| Crystal | Symmetry | Method | Result |
|---|---|---|---|
| LaPdAgGe2 | I-4m2, #119 | r2SCAN meta-GGA | volume 20.1 Å³/atom |
| RbLaTe4 | P4/nbm, #125 | r2SCAN+rVV10 | volume 37.2 Å³/atom |
| Ca2LaNbO6 | Pc, #7 | r2SCAN meta-GGA | bulk over shear modulus 2.11; longitudinal sound speed 6.74 km/s; transverse sound speed 3.63 km/s; mean sound speed 4.05 km/s; Debye temperature 505 K; minimum lattice thermal conductivity 1.4 W/(m K) |
| SrCaCu2Zn2 | P-3m1 | r2SCAN meta-GGA | volume 22.0 Å³/atom |